Computed values

Formula; Space group; Functional; ωp [eV]; Root-mean-square Fermi velocity [×10⁵ m/s]; ρλ [×10⁻¹⁶ Ω m²]; min. plasma freq. [eV]; Maximum plasma energy ħω_p [eV]; Product of resistivity and electron mean free path along the most favourable axis [×10⁻¹⁶ Ω m²]
Mg8RhAg2; C2/m, #12; DFT (r2SCAN); 5.78; 8.60; 13.2; 4.95; 6.35; 10.9
CaLaY2In4; R-3m; DFT (r2SCAN); 3.50; 5.19; 23.2; 3.36; 3.76; 18.9
CaYIn; P63/mmc; DFT (r2SCAN); 1.70; 4.74; 84.5; 1.52; 2.00; 67.3
Ca3Mn2CmO8; P4mm; r2SCAN+U; 2.59; 7.41; 58.1; 0.19; 3.17; 38.9